DFT-r2SCAN run on YP5O14 in No. 15, neutral missing oxygen atom (v_O), site 8f at 0.15 0.45 0.82, O-rich finished: unrelaxed formation energy = 4.23 eV, change of net moment = 0.0 μB
DFT-r2SCAN run on AlCu4La2Si3 in No. 115 finished: resistivity times mean free path along worst axis = 25.0 ×10⁻¹⁶ Ω m²